First-principles data

formula & symmetry & method & remark & result \\
\hline
CuNi2InSb & P3m1 & vdW-DF-cx & - & volume of the conventional unit cell 78.70 Å³; number of formula units Z 1 \\
orthorhombic Sc8C2BiPb3 & No. 38 & PBEsol & doubtful: it relaxed to a cell whose proportions differ from the given one's by over 8% & volume of the conventional unit cell (Z = 2) 590.1 Å³ \\
W3Sn & Pm-3n & HSE06 & - & volume of the conventional unit cell (Z = 2) 132.6 Å³; volume per atom 16.57 Å³ \\
B2 rhodium aluminide & - & PET-MAD-S 1.6 (machine-learned potential) & - & volume of the conventional unit cell (2 atoms) 26.48 Å³; volume per atom 13.24 Å³ \\
ScGe2NbO8 & I-4m2 & PET-OMat-S (machine-learned potential) & - & volume of the conventional unit cell 278.8 Å³; number of atoms in the cell 24 \\
cubic double perovskite Ba2BiTaO6 & - & PET-OMAD-S (machine-learned potential) & - & volume of the conventional unit cell (40 atoms) 630.3 Å³ \\
tetragonal In2Sc2Zr & No. 139 & HSE06 & - & volume of the conventional unit cell (10 atoms) 237.1 Å³ \\
tetragonal CuAu2AsSe4 & No. 121 & r²SCAN & - & volume of the conventional unit cell 386.5 Å³; number of formula units Z 2; volume per atom 24.16 Å³ \\
cubic HfRhIn & No. 216 & r²SCAN & - & volume of the conventional unit cell (12 atoms) 253.0 Å³ \\
hexagonal MgAs2O6 & No. 193 & r²SCAN & - & volume of the conventional unit cell 185.4 Å³; number of formula units Z 2; volume per atom 10.30 Å³ \\
monoclinic Rb4IrO4 & No. 12 & PBEsol & - & volume of the conventional unit cell 379.2 Å³; number of formula units Z 2 \\
SiO2 & P6322 & PBEsol & - & volume of the conventional unit cell 190.6 Å³; number of atoms in the cell 12 \\